DFT results

compound & space group & theory & R at λ = 450 nm [%] & R at λ = 550 nm [%] & R at λ = 633 nm [%] & R at λ = 650 nm [%] \\
\hline
Hf2Ru5GeB2 & P4/mbm, #127 & r2SCAN & 49 & 45 & 47 & 47 \\